Simulation summary

SrCuN (C2/c, monoclinic)
functional: DFT-HSE06
calculated band gap: 1.37 eV

Sc2ZrTe2 (I4/mmm, tetragonal)
functional: DFT-r2SCAN
remark: the magnetic order is undecided
largest atomic moment: 0.20 μB
magnetisation: 0.07 T
size of the spin polarisation at Fermi level: 7 %
lead of parallel spins over the best other order: 0.0 meV per magnetic atom

C7H5Br2NO2 (P-1, triclinic), -3% uniaxial strain along [001], other dimensions held
functional: r2SCAN+D3(BJ)
mean distance to the nearest neighbour: 1.237 Å
shortest distance from H to its first shell of neighbours: 0.978 Å
longest distance from H to its first shell of neighbours: 1.087 Å

HfTiCAs (P-6m2, hexagonal)
functional: DFT-r2SCAN
mean interband ε2 from 800 to 2500 nm: 16

BeMg3SeTeS2 (Cm, monoclinic), +1.6% uniaxial strain along [010]
functional: DFT-r2SCAN
lowest optical phonon at the zone centre (negative if imaginary): 65.36 cm⁻¹
mean electronic relative permittivity: 4.579
long-wavelength refractive index (mean over directions): 2.140

TiLiAu (I4mm, tetragonal)
functional: DFT-PBEsol
remark: not the ground state
density of states within about 0.2 eV of the Fermi level: 0.724 states/eV per atom
mean Fermi velocity: 2.334 10⁵ m/s
spin polarisation near the Fermi level: 20.43 %
largest spin moment on one atom: 0.434 μB

Al4Se3SH4 (P1, triclinic)
functional: HSE06+D3(BJ)
remark: doubtful
hole mass (harmonic mean over directions): 2.303 m_e

Mn2CoSn (Imm2), dilute Ca solute
functional: DFT-r2SCAN
remark: it replaces Co; with a chemical potential of -0.48 eV for the replaced atom
heat of solution from its element: 0.76 eV

the interface of Si0.5Ge0.5 on Si(001)
functional: DFT-HSE06
remark: the alloy is an ordered stand-in
valence band offset (Si0.5Ge0.5 less Si): 0.38 eV
conduction band offset (Si0.5Ge0.5 less Si): 0.08 eV

sinoite (Si2N2O), complex of a F-on-O substitution and an O-site vacancy (F_O–V_O)
functional: DFT-r2SCAN
transition level above valence band (+3/+1): 0.19 eV
transition level above valence band (+1/-1): 3.13 eV
transition level above valence band (-1/-2): 5.26 eV

ScSbSe3 (R3m)
functional: r2SCAN+rVV10
density: 5.26 g/cm³
energy above competing phases: 41 meV/atom
cohesive energy: 4.11 eV/atom

SrCaZnGa (Amm2, orthorhombic)
functional: DFT-r2SCAN
energy of formation: -0.34 eV/atom

Ta4Nb2Au3C3 (C2/c, monoclinic)
functional: DFT-r2SCAN
states at the Fermi level: 0.49 per eV per atom

KLiPbF6 (P-31c, trigonal)
functional: DFT-r2SCAN
electron density of states mass: 1.2 m_e
effective density of conduction states at 300 K: 3.4e+19 per cm³
distance to the next conduction band: 0.11 eV
hole mass: 23 m_e
hole density of states mass: 45 m_e
effective density of valence states at 300 K: 7.5e+21 per cm³

LiTl3In2I6 (C2/m, monoclinic)
functional: r2SCAN+rVV10
quadrupole coupling size (In): 18.0 MHz
highest NQR line (In): 2.87 MHz

Mn2Ni9Ga (P4/mmm, tetragonal)
functional: DFT-r2SCAN
field gradient Vzz (Mn): 0.03 ×10²¹ V/m²
field gradient Vzz (Ga): 0.01 ×10²¹ V/m²

Sc8CS4 (R-3m)
functional: DFT-r2SCAN
unscreened plasma energy of free electrons: 1.47 eV
least unscreened plasma energy over polarisations: 1.39 eV
lowest plasmon: 13.70 eV
plasmonic quality −ε1/ε2 at 633 nm: 0.10
sunlight absorbed by an opaque piece: 50 %
daylight through a 10 nm film: 39 %

C14H16CoN6O4S2 (P-1, triclinic)
functional: r2SCAN+rVV10
elastic constant (C11): 26.4 GPa
elastic constant (C12): 11.7 GPa
elastic constant (C13): 8.1 GPa
elastic constant (C22): 18.1 GPa
elastic constant (C23): 9.3 GPa
elastic constant (C33): 40.9 GPa

SrCa2SbN (P4/mmm, tetragonal), at 300 K
functional: DFT-r2SCAN
median free path (heat carriers): 8.7 nm
median speed (heat carriers): 2.6 km/s
median lifetime (heat carriers): 5.1 ps

B20 CoGe
functional: DFT-PBEsol
density: 9.17 g/cm³
energy above competing phases: 7 meV/atom
states at Fermi level: 0.25 per eV per atom
expt.: CoGe (Ni3Sn4 type, C2/m): density = 8.24 g/cm³ (pycnometric)

CsHgBeF6 (C2, monoclinic)
functional: DFT-HSE06
calculated band gap: 1.99 eV

AuIn2 (Fm-3m), +1.5% uniaxial strain along [110], other dimensions held
functional: DFT-r2SCAN
lowest optical phonon at the zone centre (negative if imaginary): 109.3 cm⁻¹

Y4Rh2Cu (R-3m, rhombohedral)
functional: DFT-r2SCAN
permittivity at 633 nm (ε1): -4.8
permittivity at 633 nm (ε2): 13

AgMg2GaS4 (I-42m, tetragonal)
functional: DFT-r2SCAN
elastic constant (C11): 82.8 GPa
elastic constant (C12): 56.0 GPa
elastic constant (C13): 55.2 GPa
elastic constant (C33): 74.4 GPa
elastic constant (C44): 29.6 GPa
elastic constant (C66): 31.9 GPa